DFT results

[r2SCAN+SOC] monoclinic NaRhF₄ [P2₁/c, no. 14]: spin splitting ΔE_VB = 0.00 meV, linear spin-splitting coefficient for holes = 0.00 eV Å, spin-splitting energy ΔE (CB) = 0.00 meV, spin-splitting parameter α of the conduction band = 0.00 eV Å
[BEEF-vdW] Pb2CdSnTe4 [Imma], Imma order with 46% unlike pairs (remark: doubtful): electronic density of states near the Fermi level (within about 0.4 eV) = 0.150 states/eV per atom
[DFT (r2SCAN)] monoclinic RbLa(SO₄)₂ [P2/c, no. 13]: E_above_hull = 19 meV per atom, cohesive energy (E_coh) = 5.04 eV per atom, density = 3.61 g/cm^3
[DFT (r2SCAN)] tetragonal CaNi₂Sb₂ [I4/mmm, no. 139]: CIELAB lightness L* = 75, CIELAB red-green coordinate a* = -4, colour coordinate b* = 13, C* value in CIELAB color space = 14
[r2SCAN+rVV10] Ta₀.₅₅Si₀.₄₅O₂.₂₇₅ glass (remark: a learned potential made the glass): site-averaged O Born charge = -2.08 e, site-averaged Si Born charge = 3.76 e, site-averaged Ta Born charge = 5.55 e
[r2SCAN+rVV10] P63/mmc TaS2(0001) on Fm-3m ZrB12(111): interfacial work of separation = 1.46 J m⁻², shortest interfacial contact distance = 1.91 Å, contact potential difference (CPD) = 0.831 eV
[DFT (r2SCAN)] triclinic Ba₃V₆O₁₇(O₂) [P1, no. 1], neutral Vac_V defect, V-rich: defect formation enthalpy ΔH_f = 9.60 eV
[EAM (force field)] tetragonal TiCo₂Pt [P4/mmm, no. 123], -1.5% biaxial strain in the (001) plane (remark: doubtful: it relaxed to a cell whose proportions differ from the given one's by over 8%): lowest q = 0 optical phonon frequency ν_opt (minus sign if imaginary) = 138.6 cm^-1